DFT results

compound & space group & theory & result \\
\hline
Ba2YPdO6 & Fm-3m & r²SCAN & imaginary part of the dielectric constant due to interband transitions at 3 eV 4.7; imaginary part of the dielectric constant due to interband transitions at 5 eV 6.0 \\
BaCu & Pnma, orthorhombic & r²SCAN & imaginary part of the dielectric constant due to interband transitions at 3 eV 5.0; imaginary part of the dielectric constant due to interband transitions at 5 eV 2.0 \\
Sc$_{2}$MnSi & Amm2, orthorhombic & r²SCAN & imaginary part of the dielectric constant due to interband transitions at 0.5 eV 23; imaginary part of the dielectric constant due to interband transitions at 0.75 eV 24; imaginary part of the dielectric constant due to interband transitions at 1 eV 26; imaginary part of the dielectric constant due to interband transitions at 1.25 eV 22; imaginary part of the dielectric constant due to interband transitions at 1.5 eV 22; imaginary part of the dielectric constant due to interband transitions at 2 eV 20 \\
BaCeCuS$_{4}$ & P2$_{1}$/m, monoclinic & r²SCAN & imaginary part of the dielectric constant due to interband transitions at 3 eV 2.2; imaginary part of the dielectric constant due to interband transitions at 5 eV 5.7 \\
Y$_{2}$Ni$_{2}$SiC & Immm, orthorhombic & r²SCAN & imaginary part of the dielectric constant due to interband transitions at 3 eV 9.0; imaginary part of the dielectric constant due to interband transitions at 5 eV 8.6 \\
Sc$_{6}$Ir$_{5}$Ga & Immm, orthorhombic & r²SCAN & imaginary part of the dielectric constant due to interband transitions at 3 eV 7.6; imaginary part of the dielectric constant due to interband transitions at 5 eV 17 \\
Ag$_{3}$Au$_{2}$Zn$_{8}$ & R$\bar{3}$m, rhombohedral & r²SCAN & imaginary part of the dielectric constant due to interband transitions at 3 eV 10; imaginary part of the dielectric constant due to interband transitions at 5 eV 4.0 \\
LaPdIn$_{5}$ & P4/mmm, tetragonal & r²SCAN & imaginary part of the dielectric constant due to interband transitions at 3 eV 9.9; imaginary part of the dielectric constant due to interband transitions at 5 eV 6.1 \\
Y$_{4}$AgGa$_{3}$ & P4/mmm, tetragonal & r²SCAN & imaginary part of the dielectric constant due to interband transitions at 3 eV 14; imaginary part of the dielectric constant due to interband transitions at 5 eV 5.6 \\
Ca$_{4}$Pd$_{3}$Au & P4/mmm, tetragonal & r²SCAN & imaginary part of the dielectric constant due to interband transitions at 3 eV 4.6; imaginary part of the dielectric constant due to interband transitions at 5 eV 3.9 \\
ScNi$_{2}$As$_{2}$ & P4/nmm, tetragonal & r²SCAN & imaginary part of the dielectric constant due to interband transitions at 3 eV 11; imaginary part of the dielectric constant due to interband transitions at 5 eV 8.3 \\
NaRe$_{2}$O$_{2}$F$_{6}$ & C2/m, monoclinic & r²SCAN & imaginary part of the dielectric constant due to interband transitions at 3 eV 0.07; imaginary part of the dielectric constant due to interband transitions at 5 eV 0.91 \\